According to r²SCAN, BeCdZn2O4 (space group R3m) has a unit cell volume (hexagonal axes, 24 atoms) of 275.0 Å³.
According to PET-MAD-S 1.6 (machine-learned potential), hexagonal BaAuIn (space group No. 187) has a unit cell volume of 94.31 Å³ and a number of formula units Z of 1.
According to BEEF-vdW, pyrite-type ZnS2 has a unit cell volume of 220.4 Å³ and a number of atoms in the cell of 12.
According to r²SCAN, hexagonal CaLaGdCu6 (space group No. 191) has a unit cell volume of 350.1 Å³ and a number of atoms in the cell of 18.
According to PET-OMat-S (machine-learned potential), trigonal HfMoN2 (space group No. 164) has a unit cell volume (Z = 1) of 44.16 Å³.
According to r²SCAN, orthorhombic Cs2C3HO3N3·2H2O (space group No. 44) has a unit cell volume (Z = 2) of 486.4 Å³.
According to MACE-MPA-0 (machine-learned potential), tetragonal Nb2MoZn (space group No. 123) has a unit cell volume of 66.12 Å³ and a number of formula units Z of 1.
According to r2SCAN+rVV10, tetragonal Na2InBi5 (space group No. 139) has a unit cell volume of 463.0 Å³, a number of formula units Z of 2 and a volume per atom of 28.94 Å³.
According to r2SCAN+rVV10, MgBeTe2 (space group Pmc21) has a unit cell volume (8 atoms) of 220.8 Å³.
According to r²SCAN, cubic RbAu (space group No. 225) has a unit cell volume of 337.4 Å³, a number of atoms in the cell of 8 and a volume per atom of 42.18 Å³.
According to PBEsol, tetragonal Ti3WRu4 (space group No. 123) has a unit cell volume of 113.7 Å³ and a number of formula units Z of 1.
According to r²SCAN, antifluorite Li2O has a unit cell volume (12 atoms) of 98.75 Å³.
According to r²SCAN, jacutingaite-type HgPd2Se3 has a unit cell volume of 254.3 Å³ and a number of formula units Z of 2.
According to PET-MAD-S 1.6 (machine-learned potential), monoclinic FrSeO2F (space group No. 11) (remark: doubtful: it relaxed to a cell whose proportions differ from the given one's by over 8%) has a unit cell volume (Z = 2) of 243.8 Å³ and a volume per atom of 24.38 Å³.
At the PBEsol level, orthorhombic Cd2Zn3Se5 (space group No. 44) shows a unit cell volume (20 atoms) of 490.0 Å³ and a volume per atom of 24.50 Å³.
At the HSE06 level, orthorhombic Hf4SiC2 (space group No. 63) shows a unit cell volume (Z = 4) of 432.8 Å³.